compound & space group & case & theory & average lattice thermal conductivity at 300 K (HSE06) [W m-1 K-1] & smallest principal value of the HSE06 BTE lattice thermal conductivity tensor at 300 K [W m-1 K-1] & lattice thermal conductivity anisotropy ratio κ$_{max}$/κ$_{min}$ at 300 K (BTE, HSE06) & phonon ⟨Γ/ω⟩ at 300 K (HSE06, BTE) [%] & relative coherence contribution to the lattice thermal conductivity at 300 K (BTE, HSE06) [%] \\
\hline
RuVLiGe & F$\bar{4}$3m, cubic & temperature: 300 & Boltzmann equation in the hybrid HSE06 & 27.1 & 27.10 & 1.00 & 0.40 & 1.17 \\